Calculated properties

DFT-r2SCAN gives Pr$_4$O$_3$Br$_4$ (space group Pmm2) a b-axis hole mass m$_h$,b of 3.7 m₀, a hole effective mass along the a axis of 5.1 m₀ and a m$_h$* (∥ c) of 45 m₀. DFT-r2SCAN gives Sr$_2$PtGe$_2$ (space group C2/m) an elastic stiffness C44 of 39.5 GPa, an elastic stiffness C55 of 34.3 GPa, an elastic stiffness C66 of 25.8 GPa, an elastic stiffness C15 of -7.2 GPa, an elastic stiffness C25 of -6.2 GPa and an elastic stiffness C35 of -17.6 GPa. DFT-HSE06 gives the (10-2) facet of Cs$_2$Fe(SO$_4$)$_2$·6H$_2$O (space group P2$_1$/c) (top layer half a plane of H, then half a plane of H and H, from the bulk band edges) an E$_{vac}$ − E$_{CBM}$ of 0.46 eV. r²SCAN+rVV10 predicts that NaGeSe2 (space group P2/m) has a formation energy relative to the convex hull of 10 meV atom⁻¹, an E$_{coh}$ of 3.39 eV/atom and a mass per unit volume of 4.06 g/cc. DFT-HSE06 predicts that IrH$_2$Cl$_6$ (space group C2/c) has a calculated direct gap E$_g$^dir of 1.39 eV. r²SCAN + spin-orbit coupling predicts that ordered BiTe$_{0.5}$S$_{2.5}$ (space group Cmcm) (remark: The undoped crystal's own electrons and holes change the coefficient by 10 μV/K or more up to 10¹⁹ per cm³ at 600 K and up to 10²⁰ at 900 K, and the second set's often at heavier doping and lower temperature too. Those values, of which some even have their sign reversed, hang on the gap, and on giving electrons and holes the same relaxation time. r2SCAN usually makes a gap too narrow. HSE06 gives these bands a gap of 0.59 eV) has a S$_c$ (undoped, 300 K) of -372 μV/K, a S$_c$ (undoped, 600 K) of -211 μV/K and a S$_c$ (undoped, 900 K) of -124 μV/K. DFT-PBEsol predicts that AgHg$_2$TlSe$_2$S$_2$ (space group Cm) has a frequency of the lowest Γ-point optical mode (negative values denote imaginary frequencies) of 18.33 1/cm. RS-DDH gives Mn on the Au site (MnAu) in Rb$_4$Au$_2$SbBi (space group Amm2) (1 in 8) a calculated energy gap between occupied and unoccupied states of 0.701 eV, a total magnetic moment per cell of 4 μ_B and a largest local spin magnetic moment μ$_{spin}$ of 4.257 μ_B. r²SCAN+rVV10 predicts that C$_{15}$H$_{13}$Br$_3$N$_2$O$_3$ (space group P-1) has an average QTAIM atomic volume of C of 9.7 Å³, an average QTAIM atomic volume of H of 5.6 Å³, an average QTAIM atomic volume of O of 16.0 Å³, an average QTAIM atomic volume of N of 11.8 Å³ and an average QTAIM atomic volume of Br of 36.7 Å³. r²SCAN+SOC gives the (11-20) surface of LaGa2Ge2 (space group P-3m1) (8.8 Å film) a N(E) within ~0.2 eV of E$_F$ of 0.529 states/eV per atom. r²SCAN+rVV10 gives ordered InAs$_{0.25}$P$_{0.75}$ (space group P-43m) an indium phonon band centre of 122 1/cm, an arsenic phonon band centre of 180 1/cm and a phosphorus phonon band centre of 289 1/cm. r²SCAN with HSE06 band edges predicts that Si on the N site (SiN) in LiBeN (space group P2$_1$/c) has a zero-phonon energy for hole capture at a centre of charge -1 of 2.54 eV, a lattice relaxation energy for hole capture by the -1 charge state of 0.66 eV, a mean phonon energy of the q → q + 1 hole-capture transition with q = -1 of 81 meV, a lower bound on the Huang–Rhys factor S for hole capture in charge state -1 of 8.2, a classical nonradiative hole-trapping barrier (defect charge -1 before capture) of 1.33 eV and a peak photon energy emitted if hole capture by the -1 charge state is radiative of 1.88 eV. DFT-r2SCAN predicts that KTl$_2$MgF$_5$ (space group Immm) has a V$_{zz}$(K) of 1.64 ×10²¹ V/m², a η of the EFG at K of 0.34, a K quadrupolar coupling constant C$_Q$ (absolute value) of 2.39 MHz, a highest pure quadrupole resonance frequency of potassium of 1.22 MHz, a V$_{zz}$(Tl) of -5.69 ×10²¹ V/m² and a η of the EFG at Tl of 0.96. r²SCAN+rVV10 gives Ba$_2$NiAuAs$_2$ (space group P-6m2) an interband part of Im ε(ω) at a photon energy of 0.5 eV of 11, an interband part of Im ε(ω) at a photon energy of 0.75 eV of 16, an interband part of Im ε(ω) at a photon energy of 1 eV of 9.9, an interband part of Im ε(ω) at a photon energy of 1.25 eV of 9.6, an interband part of Im ε(ω) at a photon energy of 1.5 eV of 11 and an interband part of Im ε(ω) at a photon energy of 2 eV of 7.8. r²SCAN+rVV10 gives CsAgMnTe3 (space group P21/m) a V$_{zz}$(Cs) of 6.52 ×10²¹ V/m², a η of the EFG at Cs of 0.54, a Cs quadrupolar coupling constant C$_Q$ (absolute value) of 0.541 MHz, a highest pure quadrupole resonance frequency of cesium of 0.112 MHz, a V$_{zz}$(Ag) of -1.69 ×10²¹ V/m² and a η of the EFG at Ag of 0.51. r²SCAN+rVV10 predicts that Tl$_2$SeS$_4$ (space group C2/m) has a S quadrupolar coupling constant C$_Q$ (absolute value) of 34.0 MHz and a highest pure quadrupole resonance frequency of sulfur of 18.8 MHz. DFT-r2SCAN predicts that Sc$_2$Pd$_4$GeSi (space group Amm2) has a D(E$_F$) of 0.39 per eV per atom. DFT-HSE06 predicts that CaZr$_2$F$_{11}$ (space group Ibam) has a calculated spin-resolved band gap (one channel) of 8.46 eV. MACE-MPA-0 (machine-learned potential) predicts that Hf$_4$NbMoC$_6$ (space group C2/m) has an atomic volume of 12.0 Å^3/atom. r²SCAN+rVV10 predicts that (Al$_2$O$_3$)$_{0.432}$(HfO$_2$)$_{0.4}$(La$_2$O$_3$)$_{0.168}$ glass (remark: a learned potential made the glass; this method failed its lab check; its conductivities tend to be low) has a diffuson thermal conductivity (Allen-Feldman) at room temperature of 0.854 W/m-K and a thermal diffusivity coefficient at room temperature of 0.361 mm²/s. DFT-r2SCAN gives Na$_2$Ca$_3$Si$_3$O$_{10}$ (space group C2/c) an electronic part of the relative permittivity (ε$_{el}$) of 2.64, an ionic contribution to the dielectric constant of 4.21, an optical index n of 1.63, a n$_{max}$ − n$_{min}$ of 0.033, a R (below E$_g$) of 0.057 and a high-frequency polarizability α$_∞$ of 20.0 Å³ per formula unit. DFT-r2SCAN gives Sr$_3$Pt$_7$In$_2$ (space group R-3m) a calculated band gap of 0.00 eV. r²SCAN + spin-orbit coupling gives ZnMoN2 (space group P63/mmc) (remark: The undoped crystal's own electrons and holes change the coefficient by 10 μV/K or more up to 10¹⁹ per cm³ at 600 K and up to 10¹⁹ at 900 K, and the second set's often at heavier doping and lower temperature too. Those values, of which some even have their sign reversed, hang on the gap, and on giving electrons and holes the same relaxation time. r2SCAN usually makes a gap too narrow. HSE06 gives these bands a gap of 0.98 eV) a 300 K conductivity-to-relaxation-time ratio (undoped) of 0.00030 ×10¹⁸ per Ω m s, a 600 K conductivity-to-relaxation-time ratio (undoped) of 0.081 ×10¹⁸ per Ω m s and a 900 K conductivity-to-relaxation-time ratio (undoped) of 0.67 ×10¹⁸ per Ω m s. r²SCAN+D3(BJ)-ATM+SOC predicts that CsKSe$_6$At$_2$ (space group R3) has a calculated band gap of 1.17 eV.